Computed values

[hybrid DFT (HSE06)] rhombohedral In2Te (R-3m): cell volume V (hexagonal axes, 18 atoms) = 577.3 Å³, volume per atom = 32.07 Å³
[r²SCAN+rVV10] Li2B2O5 (C2): unit cell volume (Z = 2) = 139.1 Å³
[MACE-MPA-0 (machine-learned potential)] ZrCoPtZn (F-43m): volume of the unit cell (Z = 4) = 246.6 Å³
[PET-MAD-S 1.6 (machine-learned potential)] TaRuCu3Pt (Cc): unit cell volume = 322.2 Å³, number of formula units Z = 4
[SevenNet-l3i5 (machine-learned potential)] Ru5NiSi6 (C2/m): unit cell volume = 302.8 Å³, number of atoms in the cell = 24, volume per atom = 12.62 Å³
[DFT (r2SCAN)] tetragonal AsB2P (P-4m2): volume of the conventional unit cell (Z = 2) = 101.2 Å³
[r²SCAN+rVV10] cubic CaIr2La (Fm-3m): volume of the conventional unit cell = 337.1 Å³, number of atoms in the cell = 16
[DFT (r2SCAN)] CaGaGeH (P3m1): conventional cell volume = 69.85 Å³, number of formula units Z = 1, volume per atom = 17.46 Å³
[r²SCAN+rVV10] trigonal MnTe2Ti (P-3m1): unit-cell volume = 196.7 Å³, number of formula units Z = 2
[DFT (r2SCAN)] Hf2TiC3 (P-3m1): volume of the unit cell (6 atoms) = 70.38 Å³
[DFT-PBE] orthorhombic SZO (Amm2): unit cell volume = 145.1 Å³, number of atoms in the cell = 10, volume per atom = 14.51 Å³
[DFT-PBEsol] ordered Hf0.5Zr0.5O2 (P21/m): cell volume V = 131.9 Å³, number of atoms in the cell = 12, volume per atom = 10.99 Å³
[r²SCAN+rVV10] Br2O3 (P-1): conventional cell volume = 186.7 Å³, number of formula units Z = 2, volume per atom = 18.67 Å³
[DFT (r2SCAN)] Eu2Mo2O7 pyrochlore: volume of the unit cell = 1142 Å³, number of formula units Z = 8
[rigid-ion Morse (force field)] rhombohedral BaTiO3 (R3m) (remark: doubtful): cell volume V (hexagonal axes, 15 atoms) = 192.3 Å³, volume per atom = 12.82 Å³
[r²SCAN+rVV10] monoclinic AlInO6Y2 (P21/c): unit cell volume (20 atoms) = 228.9 Å³, volume per atom = 11.45 Å³